Simulation summary

DFT (PBEsol) gives orthorhombic Ir6Cu3MgZn2 (Cmm2) (remark: doubtful: it relaxed to a cell whose proportions differ from the given one's by over 8%) a unit cell volume (Z = 2) of 325.5 Å³ and a volume per atom of 13.56 Å³.
EAM (force field) predicts that monoclinic Co2Cu3Fe3 (Pm) has a unit cell volume of 93.45 Å³, a number of atoms in the cell of 8 and a volume per atom of 11.68 Å³.
r2SCAN meta-GGA gives monoclinic Cs3La2LuS6 (C2/m) a unit cell volume of 748.4 Å³ and a number of formula units Z of 2.
MACE-MPA-0 (machine-learned potential) gives rhombohedral SnSiGe2 (R3m) a unit cell volume (hexagonal axes) of 303.2 Å³ and a number of atoms in the cell of 12.
PET-OMat-S (machine-learned potential) gives rhombohedral Hf2CrN (R-3m) a unit cell volume (hexagonal axes) of 185.0 Å³ and a number of formula units Z of 3.
r2SCAN meta-GGA gives orthorhombic AgZnGaS3 (C222) a unit cell volume of 499.7 Å³ and a number of formula units Z of 4.
r2SCAN meta-GGA gives VNi9Zn2 (P4/mmm) a unit cell volume (Z = 1) of 131.3 Å³ and a volume per atom of 10.94 Å³.
r2SCAN meta-GGA gives monoclinic ThP2O7 (P2_1) a unit cell volume (20 atoms) of 358.4 Å³ and a volume per atom of 17.92 Å³.
HSE03 predicts that cubic MgSc2Ga (Fm-3m) has a unit cell volume of 324.7 Å³, a number of atoms in the cell of 16 and a volume per atom of 20.29 Å³.
r2SCAN meta-GGA predicts that cubic TiWMn4 (F-43m) has a unit cell volume of 293.9 Å³, a number of atoms in the cell of 24 and a volume per atom of 12.25 Å³.
DFT (PBEsol) gives CuAu-ordered GaAlN2 (P-4m2) a unit cell volume of 43.70 Å³, a number of atoms in the cell of 4 and a volume per atom of 10.93 Å³.
r2SCAN+U predicts that triclinic BaCo(CO3)2 (P-1) has a unit cell volume (Z = 1) of 124.3 Å³ and a volume per atom of 12.43 Å³.